Within r²SCAN+rVV10, LiHgAsS4(100) in I-4 is found to have a valence band maximum below the vacuum level of 6.04 eV.
In the lab, WSe2 (P63/mmc) shows a surface ionisation energy of 5.3 eV ((0001) face, photoemission). tungsten(IV) selenide(0001) in P63mc (top layer Se, then W, Se and Se, from the bulk band edges) was studied in r²SCAN+rVV10, where its valence band maximum below the vacuum level equals 5.14 eV.
Ge3Sb4O12(110) in I-43d was studied in r2SCAN, where its valence band maximum below the vacuum level equals 6.41 eV.
layered LiRhO2(0001) (top layer half a plane of Li, then O, from the bulk band edges) was studied in HSE06, where its valence band maximum below the vacuum level equals 3.74 eV.
GaAl2Te3(20-1) in C2/m was studied in r²SCAN+rVV10, where its valence band maximum below the vacuum level equals 5.20 eV.
C20H28N8Na2NiO6(012) in P-1 (top layer N (out of NH), then H (out of 3 H), C (out of C2O), H (out of CNH), CN (out of C2NH2), H (out of CH), C (out of CH), CH2 (out of C2NH2), OH, CN (out of CNH), CO (out of C2O), 2 H (out of 3 H), Na, H (out of NH) and C, from the bulk band edges) was studied in r²SCAN+rVV10, where its valence band maximum below the vacuum level equals 5.17 eV.
Ba6Fe8S15(110) in I4/m (top layer S, then Ba, from the bulk band edges) was studied in r2SCAN, where its valence band maximum below the vacuum level equals 4.36 eV.
Sc2Se2S(010) in C2/m (top layer ScSe2, then Sc2S2, from the bulk band edges) was studied in HSE06, where its valence band maximum below the vacuum level equals 5.75 eV.
The (010) surface of Y3GaO6 in Cmc21 (ending in 2 O over O and 3 Y, from the bulk band edges) was studied in HSE06, where its valence band maximum below the vacuum level equals 7.99 eV.
The (010) surface of KAsF6 in C2/m (11.5 Å film) was studied in vdW-DF3-opt1, where its valence band maximum below the vacuum level equals 9.69 eV.
ordered Ga1.5Al0.5O3(10-11) in R-3 (top layer AlO, then O, from the bulk band edges) was studied in r2SCAN, where its valence band maximum below the vacuum level equals 7.42 eV.
Within r2SCAN, CsRbPdS2(100) in Imm2 (11.0 Å film) is found to have a valence band maximum below the vacuum level of 2.48 eV.
Within r2SCAN, LaY15O24(001) in C2 (top layer YO2, then O, 2 Y, YO3 and YO2, from the bulk band edges) is found to have a valence band maximum below the vacuum level of 5.26 eV.
ordered Mg0.5Hg0.5Se(010) in Cm (10.7 Å film) was studied in PBEsol, where its valence band maximum below the vacuum level equals 5.76 eV.
yttrium monoaluminate(110) in Pmc21 (11.8 Å film) was studied in vdW-DF, where its valence band maximum below the vacuum level equals 6.09 eV.
The (101) surface of LiVO(PO4) in Pnma (ending in O over half a plane of Li and VO2, from the bulk band edges) was studied in r²SCAN+U, where its valence band maximum below the vacuum level equals 5.97 eV.